{"formula": "Sr3SeO6", "sg": "R-3", "xc": "r²SCAN", "formation energy per atom [eV/atom]": -2.29}
{"formula": "MgNb2Ru3", "sg": "P4/mmm, tetragonal", "xc": "PET-OMat-S (machine-learned potential)", "formation energy per atom [eV/atom]": -0.28}
{"formula": "O4SrU", "sg": "Pbcm, orthorhombic", "measured": "formation enthalpy = -1988.4 kJ/mol (β, 298 K, solution calorimetry)", "xc": "r²SCAN", "formation energy per atom [eV/atom]": -3.43}
{"formula": "CuGaSc2", "sg": "P4/mmm, tetragonal", "xc": "PET-OMAD-S (machine-learned potential)", "formation energy per atom [eV/atom]": -0.47}
{"formula": "AgRbS", "sg": "P-6m2, hexagonal", "xc": "MS2", "formation energy per atom [eV/atom]": -0.63}
{"formula": "S2Te5Zn7", "sg": "R3m, rhombohedral", "xc": "PET-MAD-S 1.6 (machine-learned potential)", "formation energy per atom [eV/atom]": -0.66}
{"formula": "Cu2Se3SnTeZn", "sg": "Cm, monoclinic", "xc": "r2SCAN+rVV10", "formation energy per atom [eV/atom]": -0.39}
{"formula": "Hf2Nb7TcV2", "sg": "P4/mmm, tetragonal", "xc": "r²SCAN", "formation energy per atom [eV/atom]": -0.05}
{"formula": "stannite Cu2GeS4Zn", "sg": "I-42m, tetragonal", "xc": "r2SCAN-L", "remark": "doubtful: it includes the strain energy of another functional's geometry", "formation energy per atom [eV/atom]": -0.54}
{"formula": "CCdHf2", "sg": "P63/mmc, hexagonal", "xc": "r²SCAN", "formation energy per atom [eV/atom]": -0.64}
{"formula": "Se3SnTh", "sg": "P21/m, monoclinic", "xc": "PBEsol", "formation energy per atom [eV/atom]": -1.20}
{"formula": "AgBa2", "sg": "Pnma, orthorhombic", "xc": "r2SCAN+rVV10", "formation energy per atom [eV/atom]": -0.15}
{"formula": "AcLi3P2", "sg": "P-3m1, trigonal", "xc": "r²SCAN", "formation energy per atom [eV/atom]": -1.12}
{"formula": "B4Ru5Zr2", "sg": "Pbam, orthorhombic", "xc": "r²SCAN", "formation energy per atom [eV/atom]": -0.60}
{"formula": "BiF5Sn", "sg": "P21/c, monoclinic", "xc": "r2SCAN+rVV10", "formation energy per atom [eV/atom]": -2.56}
{"formula": "AlCuIn", "sg": "P4/nmm, tetragonal", "xc": "r²SCAN", "formation energy per atom [eV/atom]": -0.10}